{"formula": "Sr2Pd8P", "sg": "Amm2", "xc": "r²SCAN", "states at the Fermi level per eV per atom of its element (Sr 4d)": 0.15, "states at the Fermi level per eV per atom of its element (Pd 4d)": 0.41, "states at the Fermi level per eV per atom of its element (P 3p)": 0.35}
{"formula": "ZrRhPdZn", "sg": "F-43m", "xc": "r²SCAN", "plasma frequency [eV]": 5.19, "rms Fermi velocity [×10⁵ m/s]": 5.13, "resistivity times mean free path [×10⁻¹⁶ Ω m²]": 9.78}
{"formula": "Sr2InF7", "sg": "P2_1/c", "case": "mobile holes (h⁺)", "xc": "HSE06 + spin-orbit coupling", "remark": "The holes are so heavy that they may hop rather than move in bands, which the calculation assumes", "highest power factor over relaxation time (600 K) [×10¹⁰ W/(m K² s)]": 1.8, "highest power factor over relaxation time (900 K) [×10¹⁰ W/(m K² s)]": 2.2}
{"formula": "CaMg2Ga2N4", "sg": "Cm", "case": "at 600 K", "xc": "r²SCAN", "median free path (heat carriers) [nm]": 19, "median speed (heat carriers) [km/s]": 3.7, "median lifetime (heat carriers) [ps]": 4.5}
{"formula": "Ti2WSi6", "sg": "C222", "xc": "r²SCAN", "unscreened plasma energy of free electrons [eV]": 3.73, "least unscreened plasma energy over polarisations [eV]": 3.54, "lowest plasmon [eV]": 20.53, "sunlight absorbed by an opaque piece [%]": 50, "daylight through a 10 nm film [%]": 22, "width of hyperbolic range [eV]": 0.00}
{"formula": "Mo2Se3Te", "sg": "C2/m", "case": "2D slab, thickness of 2 layers", "xc": "optB88-vdW", "cleavage energy [J/m2]": 0.40}
{"formula": "TiGe2O6", "sg": "P-31m", "case": "in the TiSn2O6 lattice", "xc": "HSE06+BSE", "binding energy of the lowest direct exciton [eV]": 0.570, "energy of the lowest bright exciton [eV]": 2.657}
{"formula": "stibivanite-2M (VSb2O5)", "case": "at 600 kelvin", "xc": "r²SCAN+U", "frequency below which heat is carried (50%) [cm-1]": 47, "frequency below which heat is carried (90%) [cm-1]": 369}